With PBEsol, we obtain for hexagonal Zr3FeCo2Ga3 in P-62m a net magnetic moment of 0.07 μB per atom.
Calculations on monoclinic Sr2InF7 (1 0 2) in P2_1/c with r²SCAN yield a surface energy of 0.50 J/m².
Calculations on orthorhombic Sr2Ni4GeP3 in Amm2 with r²SCAN yield a formation energy of -0.79 eV per atom.
With r2SCAN+rVV10, we obtain for Cs2TlBiCl6 in P21/c a formation energy of -1.73 eV per atom.
Calculations on orthorhombic Bi2O2(BO3) in Cmc2_1 with r²SCAN yield a mean Bader basin volume (Bi) of 16.7 Å³, a mean Bader basin volume (B) of 1.5 Å³ and a mean Bader basin volume (O) of 13.5 Å³.
With r2SCAN+rVV10, we obtain for Cs2MgSn3Se8 in P212121 a field gradient Vzz (Mg) of 0.35 ×10²¹ V/m², a field gradient's asymmetry (Mg) of 0.73, a quadrupole coupling size (Mg) of 1.68 MHz and a highest NQR line (Mg) of 0.466 MHz.
With r²SCAN, we obtain for orthorhombic PtAg5Zn6 in Immm a shear modulus of 28.0 GPa, a Young's modulus of 77.7 GPa, a Poisson ratio of 0.39, a density of 10.2 g/cm³, a hydrostatic bulk modulus of 113 GPa and a universal anisotropy index of 8.5.
Calculations on hcp Tc in P6_3/mmc with PBEsol yield a longitudinal speed of sound of 6.73 km/s, a transverse speed of sound of 3.58 km/s and a Debye temperature of 494 K. In the lab, it shows a longitudinal speed of sound of 6220 m/s (hcp, polycrystal, 298 K), a transverse speed of sound of 3270 m/s, or 3.27 km/s (hcp, polycrystal, 298 K) and a Debye temperature of 411 K (A3).
Calculations on Y3Au4Al7 in C2/m with r²SCAN yield a mean Bader basin volume (Y) of 15.6 Å³, a mean Bader basin volume (Au) of 33.9 Å³ and a mean Bader basin volume (Al) of 12.0 Å³.
With r²SCAN, we obtain for rhombohedral Cu2Al3 in R-3m a reflectance (450 nm) of 72 %, a reflectance (550 nm) of 74 %, a reflectance (633 nm) of 78 % and a reflectance (650 nm) of 78 %.
Calculations on orthorhombic ordered Hg0.5Zn0.5S in Pmn2_1 with r2SCAN+SOC (remark: The undoped crystal's own electrons and holes change the coefficient by 10 μV/K or more up to 10¹⁸ per cm³ at 900 K, and the second set's often at heavier doping and lower temperature too. Those values hang on the gap, and on giving electrons and holes the same relaxation time. r2SCAN usually makes a gap too narrow. HSE06 gives these bands a gap of 1.48 eV) yield a undoped conductivity over relaxation time (600 K) of 0.0012 ×10¹⁸ per Ω m s and a undoped conductivity over relaxation time (900 K) of 0.033 ×10¹⁸ per Ω m s.
With r²SCAN, we obtain for tetragonal Mg5Pd4Ag in P4/mmm a field gradient Vzz (Ag) of 1.30 ×10²¹ V/m² and a field gradient's asymmetry (Ag) of 0.00.